{"compound": "Cr₅Se₈", "space_group": "C2/m", "method": "DFT (r2SCAN)", "net magnetization [μB per atom]": 1.08}
{"compound": "CoAuCu", "space_group": "P3m1", "method": "MS-B86bl", "net magnetization [μB per atom]": 0.60}
{"compound": "MoRu₃Co₂", "space_group": "P-6m2", "method": "DFT (LDA)", "net magnetization [μB per atom]": 0.30}
{"compound": "LuRuGe", "space_group": "Pnma", "method": "DFT (r2SCAN)", "net magnetization [μB per atom]": 0.00}
{"compound": "Cs₂ReI₅Br", "space_group": "I4mm", "method": "r²SCAN+rVV10", "net magnetization [μB per atom]": 0.00}
{"compound": "Ni2CrSnO6", "space_group": "R3", "method": "r²SCAN+U", "net magnetization [μB per atom]": 0.60}
{"compound": "FeSi-type PdAl", "method": "DFT (r2SCAN)", "net magnetization [μB per atom]": 0.00}
{"compound": "ReBr₅", "space_group": "P-1", "method": "r²SCAN+rVV10", "net magnetization [μB per atom]": 0.33}
{"compound": "MnCo₂Sn₃", "space_group": "Cmmm", "method": "DFT (r2SCAN)", "net magnetization [μB per atom]": 0.00}
{"compound": "Hf₄GaN₂", "space_group": "P6₃/mmc", "method": "DFT (r2SCAN)", "remark": "the magnetic order is undecided", "net magnetization [μB per atom]": 0.07}
{"compound": "Co4InSn2Sb", "space_group": "I4/mmm", "system": "on the lattice of Ag4InSn2Sb", "method": "DFT (LDA)", "net magnetization [μB per atom]": 0.44}
{"compound": "FeSi2O5", "space_group": "Cccm", "method": "r²SCAN+U", "net magnetization [μB per atom]": 0.00}
{"compound": "Pd8Mn", "space_group": "I4/mmm", "system": "spins ferromagnetic", "method": "DFT-PBEsol", "net magnetization [μB per atom]": 0.58}
{"compound": "Cs16Ag7Nd8SnBr48", "space_group": "Fm-3m", "method": "DFT-PBEsol", "remark": "4f moments left out", "net magnetization [μB per atom]": 0.00}
{"compound": "Cr₆O₁₁", "space_group": "P-1", "method": "hybrid DFT (HSE06)", "net magnetization [μB per atom]": 0.82}
{"compound": "InHfIrO₆", "space_group": "P4₂nm", "method": "DFT (r2SCAN)", "net magnetization [μB per atom]": 0.00}